First-principles data

We ran r²SCAN+rVV10 on the Al(111) [Fm3̄m]/TaN(101̄0) [P6̄m2] interface and found that its ideal work of separation is 1.89 J m⁻², its shortest distance across the interface is 1.93 Å and its contact potential difference V_CPD is -1.31 eV.
We ran r²SCAN+rVV10 on the TaC(100) [Fm3̄m]/ScPO₄(110) [I4₁/amd] interface (remark: this method failed a lab check: work of separation) and found that its ideal work of separation is 0.72 J m⁻².
When Pnma YF3(010) on Fm-3m BaF2(110) is calculated with r²SCAN+rVV10, the ideal work of separation is 0.510 J m⁻², the shortest distance across the interface is 2.25 Å and the interface dipole Δ is 2.73 eV.
We ran r²SCAN+rVV10 on the Ti(0001) [P6₃/mmc]/ScS(100) [Fm3̄m] interface and found that its ideal work of separation is 2.38 J m⁻², its shortest distance across the interface is 2.52 Å and its contact potential difference V_CPD is 1.89 eV.